DFT results

At the r2SCAN+rVV10 level, CsAg2BrCl2 (space group P2_1/m) shows a mean Bader basin volume (Cs) of 37.8 Å³, a mean Bader basin volume (Ag) of 20.3 Å³, a mean Bader basin volume (Br) of 32.6 Å³ and a mean Bader basin volume (Cl) of 30.9 Å³.

According to r2SCAN+rVV10, Pd2InTe3 (space group P-3m1) has a mean Bader basin volume (Pd) of 19.3 Å³, a mean Bader basin volume (In) of 22.5 Å³ and a mean Bader basin volume (Te) of 28.7 Å³.

According to DFT-r2SCAN, AgHgF3 (space group R3c) has a mean Bader basin volume (Ag) of 17.8 Å³, a mean Bader basin volume (Hg) of 17.4 Å³ and a mean Bader basin volume (F) of 12.5 Å³.

According to DFT-r2SCAN, Nb5O12F (space group Pmma) has a mean Bader basin volume (Nb) of 8.9 Å³, a mean Bader basin volume (O) of 13.3 Å³ and a mean Bader basin volume (F) of 13.7 Å³.

At the DFT-r2SCAN level, Y2Pd4CuGa3 (space group P-4m2) shows a mean Bader basin volume (Y) of 15.8 Å³, a mean Bader basin volume (Pd) of 21.2 Å³, a mean Bader basin volume (Cu) of 14.7 Å³ and a mean Bader basin volume (Ga) of 16.0 Å³.

According to r2SCAN+rVV10, Na3InBr6 (space group P-31c) has a mean Bader basin volume (Na) of 9.7 Å³, a mean Bader basin volume (In) of 15.1 Å³ and a mean Bader basin volume (Br) of 40.9 Å³.

According to r2SCAN+rVV10, AgV4S8 (space group Pm) has a mean Bader basin volume (Ag) of 21.7 Å³, a mean Bader basin volume (V) of 8.9 Å³ and a mean Bader basin volume (S) of 21.7 Å³.

According to DFT-r2SCAN, LaPd2As2 (space group I4/mmm) has a mean Bader basin volume (La) of 21.7 Å³, a mean Bader basin volume (Pd) of 18.4 Å³ and a mean Bader basin volume (As) of 19.7 Å³.

According to r2SCAN+rVV10, La8GeBi3Te4 (space group R-3m) has a mean Bader basin volume (La) of 24.9 Å³, a mean Bader basin volume (Ge) of 39.5 Å³, a mean Bader basin volume (Bi) of 45.4 Å³ and a mean Bader basin volume (Te) of 44.2 Å³.

At the DFT-r2SCAN level, HfPdAu4 (space group C2/m) shows a mean Bader basin volume (Hf) of 12.7 Å³, a mean Bader basin volume (Pd) of 16.3 Å³ and a mean Bader basin volume (Au) of 18.7 Å³.

According to r2SCAN+rVV10, La4YP5 (space group I4/m) has a mean Bader basin volume (La) of 22.0 Å³, a mean Bader basin volume (Y) of 16.2 Å³ and a mean Bader basin volume (P) of 32.6 Å³.

According to r2SCAN+rVV10, Hg3Sb2Br2 (space group P-1) has a mean Bader basin volume (Hg) of 30.5 Å³, a mean Bader basin volume (Sb) of 31.9 Å³ and a mean Bader basin volume (Br) of 37.2 Å³.

According to DFT-r2SCAN, Hf6CP2 (space group P21/c) has a mean Bader basin volume (Hf) of 16.9 Å³, a mean Bader basin volume (C) of 13.4 Å³ and a mean Bader basin volume (P) of 21.8 Å³.

At the DFT-r2SCAN level, La2MgPd5 (space group I4mm) shows a mean Bader basin volume (La) of 20.4 Å³, a mean Bader basin volume (Mg) of 7.3 Å³ and a mean Bader basin volume (Pd) of 23.0 Å³.

At the r2SCAN+rVV10 level, Ag2BiCl5 (space group C2/c) shows a mean Bader basin volume (Ag) of 19.8 Å³, a mean Bader basin volume (Bi) of 20.5 Å³ and a mean Bader basin volume (Cl) of 29.0 Å³.

At the DFT-r2SCAN level, Ca2SbO2Se2 (space group C2/m) shows a mean Bader basin volume (Ca) of 13.4 Å³, a mean Bader basin volume (Sb) of 16.3 Å³, a mean Bader basin volume (O) of 14.9 Å³ and a mean Bader basin volume (Se) of 33.7 Å³.

At the DFT-r2SCAN level, Pt3Zn (space group Cmmm) shows a mean Bader basin volume (Pt) of 16.3 Å³ and a mean Bader basin volume (Zn) of 10.2 Å³.

At the r2SCAN+rVV10 level, KLi2YI6 (space group R3) shows a mean Bader basin volume (K) of 21.9 Å³, a mean Bader basin volume (Li) of 4.4 Å³, a mean Bader basin volume (Y) of 16.1 Å³ and a mean Bader basin volume (I) of 52.9 Å³.

At the r2SCAN+rVV10 level, AuAsSe (space group P2_1/c) shows a mean Bader basin volume (Au) of 23.1 Å³, a mean Bader basin volume (As) of 22.0 Å³ and a mean Bader basin volume (Se) of 25.1 Å³.

At the DFT-r2SCAN level, Ba3Al4O9 (space group P-1) shows a mean Bader basin volume (Ba) of 26.2 Å³, a mean Bader basin volume (Al) of 3.5 Å³ and a mean Bader basin volume (O) of 17.9 Å³.

At the DFT-r2SCAN level, CaRh2GaSi (space group P4/nmm) shows a mean Bader basin volume (Ca) of 12.9 Å³, a mean Bader basin volume (Rh) of 21.9 Å³, a mean Bader basin volume (Ga) of 15.5 Å³ and a mean Bader basin volume (Si) of 13.5 Å³.

At the r2SCAN+U level, NaCu2O2 (space group Pnma) shows a mean Bader basin volume (Na) of 7.8 Å³, a mean Bader basin volume (Cu) of 12.9 Å³ and a mean Bader basin volume (O) of 12.8 Å³.

According to DFT-r2SCAN, ZrFe6Ga6 (space group Immm) has a mean Bader basin volume (Zr) of 14.6 Å³, a mean Bader basin volume (Fe) of 12.4 Å³ and a mean Bader basin volume (Ga) of 15.3 Å³.

At the DFT-r2SCAN level, Pt2Si3 (space group P6_3/mmc) shows a mean Bader basin volume (Pt) of 22.7 Å³ and a mean Bader basin volume (Si) of 11.3 Å³.

At the DFT-r2SCAN level, Sc2FeGa3 (space group P6_3/mmc) shows a mean Bader basin volume (Sc) of 12.1 Å³, a mean Bader basin volume (Fe) of 16.7 Å³ and a mean Bader basin volume (Ga) of 19.4 Å³.

According to DFT-r2SCAN, Cu3MnS4 (space group P-43m) has a mean Bader basin volume (Cu) of 13.5 Å³, a mean Bader basin volume (Mn) of 9.7 Å³ and a mean Bader basin volume (S) of 26.9 Å³.

At the DFT-r2SCAN level, Ba2CaO2Cl2 (space group I4/mmm) shows a mean Bader basin volume (Ba) of 25.4 Å³, a mean Bader basin volume (Ca) of 11.3 Å³, a mean Bader basin volume (O) of 15.9 Å³ and a mean Bader basin volume (Cl) of 32.3 Å³.

According to DFT-r2SCAN, V7Si (space group I4/mmm) has a mean Bader basin volume (V) of 12.4 Å³ and a mean Bader basin volume (Si) of 18.2 Å³.

According to r2SCAN+rVV10, Na2MoO2F4·H2O (space group P212121) has a mean Bader basin volume (Na) of 7.9 Å³, a mean Bader basin volume (Mo) of 8.8 Å³, a mean Bader basin volume (O) of 18.0 Å³, a mean Bader basin volume (H) of 2.1 Å³ and a mean Bader basin volume (F) of 14.5 Å³.

At the DFT-r2SCAN level, LaCo3Ga2 (space group P6/mmm) shows a mean Bader basin volume (La) of 20.3 Å³, a mean Bader basin volume (Co) of 14.1 Å³ and a mean Bader basin volume (Ga) of 15.3 Å³.

At the DFT-r2SCAN level, BaAl4As2O12 (space group I4/m) shows a mean Bader basin volume (Ba) of 23.7 Å³, a mean Bader basin volume (Al) of 3.2 Å³, a mean Bader basin volume (As) of 5.8 Å³ and a mean Bader basin volume (O) of 12.4 Å³.

According to DFT-r2SCAN, Mn5Fe5Si6 (space group Amm2) has a mean Bader basin volume (Mn) of 11.5 Å³, a mean Bader basin volume (Fe) of 10.9 Å³ and a mean Bader basin volume (Si) of 13.3 Å³.